Computed values

[r2SCAN with HSE06 band edges] ScYO2Se [#11], Y antisite on the Sc site, in the growth regime where the defect forms most readily: formation energy (charge +1, Fermi level at VBM) = 0.04 eV, formation energy (charge 0, Fermi level at VBM) = 0.07 eV
[r2SCAN with HSE06 band edges] ZnY2S4 [#62], Zn vacancy, in the growth regime where the defect forms most readily: formation energy (charge +4, Fermi level at VBM) = 0.52 eV, formation energy (charge +3, Fermi level at VBM) = 0.63 eV, formation energy (charge +2, Fermi level at VBM) = 0.77 eV, formation energy (charge +1, Fermi level at VBM) = 1.78 eV, formation energy (charge 0, Fermi level at VBM) = 2.38 eV, formation energy (charge -1, Fermi level at VBM) = 3.02 eV